* beta-zinc diphosphide [P2₁/c], substitutional C impurity at the P site (C_P), Wyckoff 4e, x = 0.08, y = 0.74, z = 0.89: r2SCAN with HSE06 band edges unpaired electron count at charge 0 1, unpaired electron count at charge -1 0.00
* orthorhombic silicon diarsenide, substitutional O impurity at the As site (O_As), Wyckoff position 4g (0.17, 0.29, 0): r2SCAN+rVV10 with HSE06 band edges unpaired electron count at charge +1 0.00, unpaired electron count at charge 0 1, unpaired electron count at charge -1 0.00
* CaZn(CO3)2 [R-3], Ca vacancy: r2SCAN with HSE06 band edges unpaired electron count at charge +2 2, unpaired electron count at charge -1 1, unpaired electron count at charge -2 0.00
* K₄GeSe₄ [P4̄3n], substitutional Al impurity at the Ge site (Al_Ge), 6c lattice site at (0.25, 0.5, 0) in reduced coordinates: r2SCAN+rVV10 with HSE06 band edges unpaired electron count at charge +1 0.00, unpaired electron count at charge 0 1, unpaired electron count at charge -1 0.00